First-principles data

Tl3Bi2Mn2Cl13 (P1) was studied in r²SCAN, where its volume of the unit cell (Z = 1) equals 672.2 Å³ and its volume per atom equals 33.61 Å³.

Within r²SCAN, Y5RhPd2 (Pbam, orthorhombic) is found to have a volume of the unit cell of 398.7 Å³, a number of formula units Z of 2 and a volume per atom of 24.92 Å³.

Nb2WGe6 (C222, orthorhombic) was studied in PET-OMAD-S (machine-learned potential), where its volume of the unit cell equals 279.3 Å³, its number of atoms in the cell equals 18 and its volume per atom equals 15.51 Å³.

MoWSe4 (P-3m1) was studied in r²SCAN+D3(BJ), where its volume of the unit cell equals 246.0 Å³ and its number of formula units Z equals 2.

Within MACE-MPA-0 (machine-learned potential), copper stannate (CuSnO3) (Pca21, orthorhombic) is found to have a volume of the unit cell of 225.8 Å³, a number of atoms in the cell of 20 and a volume per atom of 11.29 Å³.

Within r²SCAN, samarium oxysulfide (Sm2O2S) (P-3m1, trigonal) is found to have a volume of the unit cell of 89.05 Å³ and a number of atoms in the cell of 5.

Ti4S6TeSe (Cm, monoclinic) was studied in r²SCAN+D3(BJ), where its volume of the unit cell equals 494.7 Å³ and its number of formula units Z equals 2.

Within vdW-DF3-opt1, K3Nb2BiO9 (P-3m1) is found to have a volume of the unit cell (15 atoms) of 199.4 Å³ and a volume per atom of 13.29 Å³.

Within r²SCAN, BeAlON (P63mc, hexagonal) is found to have a volume of the unit cell of 61.76 Å³ and a number of formula units Z of 2.

Within r²SCAN, Ga12O17 (P-1, triclinic) is found to have a volume of the unit cell (58 atoms) of 624.1 Å³ and a volume per atom of 10.76 Å³.

CdHg4Se3Te2 (Imm2, orthorhombic) was studied in Stillinger-Weber (force field), where its volume of the unit cell equals 605.3 Å³, its number of formula units Z equals 2 and its volume per atom equals 30.27 Å³.

Cs2SnCl5Br (I4mm, tetragonal) was studied in PBEsol+D3, where its volume of the unit cell equals 556.5 Å³ and its number of atoms in the cell equals 18.

Within GGA-PBEsol, HfTi2NiSi4 (Pm, monoclinic) is found to have a volume of the unit cell of 115.4 Å³ and a number of formula units Z of 1.

SrHfTeO6 (P312) was studied in SevenNet-l3i5 (machine-learned potential), where its volume of the unit cell (9 atoms) equals 136.8 Å³.

zinc-blende SnC (F-43m) was studied in LDA, where its volume of the unit cell equals 124.6 Å³ and its number of formula units Z equals 4.

Pt4NiAl5 (Cmmm, orthorhombic) was studied in GGA-PBEsol, where its volume of the unit cell (Z = 2) equals 277.1 Å³.

NbCoRuSi2 (I-4m2, tetragonal) was studied in TM, where its volume of the unit cell (10 atoms) equals 136.9 Å³ and its volume per atom equals 13.69 Å³.

rhombohedral bismuth ferrite was studied in BEEF-vdW, where its volume of the unit cell (hexagonal axes, Z = 6) equals 391.2 Å³.

TiGe2F8 (P21/c, monoclinic) was studied in r²SCAN+rVV10, where its volume of the unit cell (Z = 2) equals 293.7 Å³.

LaSc4InN6 (C2/m, monoclinic) was studied in MACE-MPA-0+D3(BJ) (machine-learned potential), where its volume of the unit cell (Z = 2) equals 301.5 Å³ and its volume per atom equals 12.56 Å³.

Within PBE+D3(BJ), Ga4Te3Se (P3m1) is found to have a volume of the unit cell of 228.8 Å³ and a number of atoms in the cell of 8.

Within MACE-MPA-0+D3(BJ) (machine-learned potential), α-rhodium(III) oxide is found to have a volume of the unit cell (hexagonal axes, Z = 6) of 322.3 Å³.

Within HSEsol, HgCd3Te4 (I-42m) is found to have a volume of the unit cell of 543.0 Å³ and a number of formula units Z of 2.

ThCr2Si2-type BaRh2As2 (I4/mmm, tetragonal) was studied in r²SCAN, where its volume of the unit cell equals 214.1 Å³ and its number of formula units Z equals 2.

SrPdSbO6 (P312, trigonal) was studied in r²SCAN, where its volume of the unit cell (Z = 1) equals 128.2 Å³.

Within r²SCAN, half-Heusler yttrium platinum antimonide is found to have a volume of the unit cell of 285.5 Å³ and a number of formula units Z of 4.

Within GGA-PBEsol, Hf2Si2SeS (P4mm) is found to have a volume of the unit cell of 101.2 Å³ and a number of atoms in the cell of 6.

ZnInAsSe (R3m, rhombohedral) was studied in HSE, where its volume of the unit cell (hexagonal axes) equals 312.8 Å³ and its number of formula units Z equals 3.

Within GGA-PBEsol, K2ZnCl2Br2 (I4/mmm, tetragonal) is found to have a volume of the unit cell (14 atoms) of 386.1 Å³.

Pt4Al5In (Cm) was studied in r²SCAN, where its volume of the unit cell equals 332.6 Å³, its number of atoms in the cell equals 20 and its volume per atom equals 16.63 Å³.

ordered PbZr0.5Ti0.5O3 (R3, rhombohedral) was studied in r²SCAN, where its volume of the unit cell (hexagonal axes) equals 405.3 Å³, its number of atoms in the cell equals 30 and its volume per atom equals 13.51 Å³.

Ti2V3Ni (R-3m, rhombohedral) was studied in GGA-PBEsol, where its volume of the unit cell (hexagonal axes) equals 247.9 Å³ and its number of formula units Z equals 3.